ordered Mg0.5Cd0.5Te (P-4m2, no. 115), at 1 GPa by DFT-r2SCAN => softest optical mode frequency at q = 0 (negative if unstable) 42.28 cm^-1, mean κ_lat (T = 300 K) 5.639 W m⁻¹ K⁻¹, phonon thermal conductivity κ_ph in the plane normal to c at 300 K 5.800 W m⁻¹ K⁻¹, lattice thermal conductivity parallel to c (300 K) 5.316 W m⁻¹ K⁻¹, isotropic average of the lattice thermal conductivity tensor at 300 K in the absence of isotopic disorder 5.766 W m⁻¹ K⁻¹
LiAgIn2 (Fm-3m) by vdW-DF => softest optical mode frequency at q = 0 (negative if unstable) 67.75 cm^-1
AlGa3Sn4O14 (P1) by SevenNet-0 (machine-learned potential) => softest optical mode frequency at q = 0 (negative if unstable) 72.13 cm^-1
dinickel silicide (Fm-3m, no. 225), on the lattice of Pd2Si by PET-OMat-S (machine-learned potential) => softest optical mode frequency at q = 0 (negative if unstable) 138.7 cm^-1
B2 AlIr (Pm-3m, no. 221), +2.25% biaxial strain in the (110) plane, other dimensions held by MACE-MPA-0 (machine-learned potential) => softest optical mode frequency at q = 0 (negative if unstable) 200.8 cm^-1
ordered Zr0.5Ti0.5Br4 (P2, no. 3) by HSE06+D3 => softest optical mode frequency at q = 0 (negative if unstable) 24.04 cm^-1
InCu2 (C2/c, no. 15), -1.2% biaxial strain in the (010) plane by DFT-PBEsol => softest optical mode frequency at q = 0 (negative if unstable) 48.85 cm^-1
Ga2TeS4 (C2/m, no. 12) by PET-MAD-S 1.6+D3(BJ) (machine-learned potential) => softest optical mode frequency at q = 0 (negative if unstable) 49.58 cm^-1